Task: estimate the r²SCAN result for LaAcO2Te (No. 107).
Answer: bulk over shear modulus 2.03, longitudinal sound speed 3.91 km/s, transverse sound speed 2.14 km/s, mean sound speed 2.38 km/s, Debye temperature 247 K and minimum lattice thermal conductivity 0.55 W/(m K)

Task: estimate the r²SCAN result for SrMnS2 (No. 14).
Answer: bulk over shear modulus 3.43, longitudinal sound speed 4.46 km/s, transverse sound speed 2.04 km/s, mean sound speed 2.30 km/s, Debye temperature 240 K and minimum lattice thermal conductivity 0.58 W/(m K)

Task: estimate the r2SCAN+rVV10 result for MgSb2Se4 (No. 12).
Answer: bulk over shear modulus 2.11, longitudinal sound speed 2.56 km/s, transverse sound speed 1.38 km/s, mean sound speed 1.54 km/s, Debye temperature 150 K and minimum lattice thermal conductivity 0.32 W/(m K)

Q: What does r²SCAN give for ThAl4C4 (No. 87)?
A: The bulk over shear modulus is 1.52, the longitudinal sound speed is 7.52 km/s, the transverse sound speed is 4.45 km/s, the mean sound speed is 4.93 km/s, the Debye temperature is 632 K and the minimum lattice thermal conductivity is 1.7 W/(m K).

Q: What does r²SCAN give for CeSi3N5 (P212121)?
A: The bulk over shear modulus is 1.69, the longitudinal sound speed is 8.18 km/s, the transverse sound speed is 4.71 km/s, the mean sound speed is 5.23 km/s, the Debye temperature is 685 K and the minimum lattice thermal conductivity is 1.9 W/(m K).

Q: What does r²SCAN give for Ni4RuZn5 (No. 47) (remark: metallic, and in good metals electrons carry most of the heat)?
A: The bulk over shear modulus is 2.58, the longitudinal sound speed is 5.38 km/s, the transverse sound speed is 2.72 km/s, the mean sound speed is 3.05 km/s, the Debye temperature is 397 K and the minimum lattice thermal conductivity is 1.2 W/(m K).

Q: What does r²SCAN give for Ca2Cu3Ga2 (No. 12) (remark: metallic, and in good metals electrons carry most of the heat)?
A: The bulk over shear modulus is 2.19, the longitudinal sound speed is 4.38 km/s, the transverse sound speed is 2.34 km/s, the mean sound speed is 2.61 km/s, the Debye temperature is 291 K and the minimum lattice thermal conductivity is 0.71 W/(m K).

Q: What does r²SCAN give for UBC (No. 63) (remark: metallic, and in good metals electrons carry most of the heat)?
A: The bulk over shear modulus is 1.32, the longitudinal sound speed is 5.63 km/s, the transverse sound speed is 3.46 km/s, the mean sound speed is 3.81 km/s, the Debye temperature is 494 K and the minimum lattice thermal conductivity is 1.3 W/(m K).

Task: estimate the r²SCAN result for CaRu2GeC (Cmcm) (remark: metallic, and in good metals electrons carry most of the heat).
Answer: bulk over shear modulus 2.79, longitudinal sound speed 5.77 km/s, transverse sound speed 2.84 km/s, mean sound speed 3.19 km/s, Debye temperature 379 K and minimum lattice thermal conductivity 1.0 W/(m K)

Q: What does r2SCAN+rVV10 give for Rb4Fe2S5 (No. 2)?
A: The bulk over shear modulus is 2.23, the longitudinal sound speed is 3.19 km/s, the transverse sound speed is 1.69 km/s, the mean sound speed is 1.89 km/s, the Debye temperature is 185 K and the minimum lattice thermal conductivity is 0.39 W/(m K).

Q: What does r2SCAN+rVV10 give for SrYScTe4 (P2/m)?
A: The bulk over shear modulus is 1.54, the longitudinal sound speed is 3.64 km/s, the transverse sound speed is 2.15 km/s, the mean sound speed is 2.38 km/s, the Debye temperature is 218 K and the minimum lattice thermal conductivity is 0.42 W/(m K).

Q: What does r²SCAN give for KFeS2 (No. 15)?
A: The bulk over shear modulus is 1.87, the longitudinal sound speed is 3.69 km/s, the transverse sound speed is 2.06 km/s, the mean sound speed is 2.29 km/s, the Debye temperature is 234 K and the minimum lattice thermal conductivity is 0.51 W/(m K).